DFT results

Within r2SCAN, ZrNb5C6 (C2/m) is found to have a theoretical band gap of 0.00 eV.
Within r2SCAN+U, Na2Ni2O5 (P1) is found to have a theoretical band gap of 1.33 eV.
LaYMo2N6 (Pm) (+2.4% uniaxial strain along [001]) was studied in SCAN, where its theoretical band gap equals 1.47 eV.
Within HSE06+D3, LaClAt2 (R3m) (+3% biaxial strain in the (0001) plane) is found to have a theoretical band gap of 2.77 eV.